omeiite (OsAs2) (Pnnm), at 600 K
functional: DFT (r2SCAN)
a-axis phonon thermal conductivity κ_ph: 13 W/m-K
κ_ph ∥ b: 14 W/m-K
lattice thermal conductivity along [001]: 14 W/m-K

orthorhombic elemental uranium
functional: DFT (r2SCAN)
modulus of rigidity (G): 122 GPa
E-modulus: 292 GPa
Poisson's ratio: 0.20
mass per unit volume: 20.2 g/cm^3
bulk modulus: 157 GPa
Ranganathan–Ostoja-Starzewski anisotropy index: 0.75
measured: shear modulus = 70.3 GPa (low reliability), Young's modulus = 205.94 GPa, Poisson's ratio = 0.23 (298 K), density = 18.9 g/cm³ (238U), bulk modulus = 115 GPa

InCrS2 (P2/c)
functional: DFT (r2SCAN)
enthalpy of formation: -0.79 eV atom⁻¹

copper germanium selenide (010)/TiNb3O6 (10-11)
functional: r²SCAN+rVV10 with HSE06 band edges
valence band offset (film relative to the substrate): 0.510 eV
conduction band offset (film relative to the substrate): -0.355 eV